Computed values

Crystal; Space group; Functional; Incompressibility [GPa]
scandium nickel phosphide (Sc3Ni7P4); C2/m; DFT-r2SCAN; 175
C7H5BrN2; P21/c; r²SCAN+rVV10; 11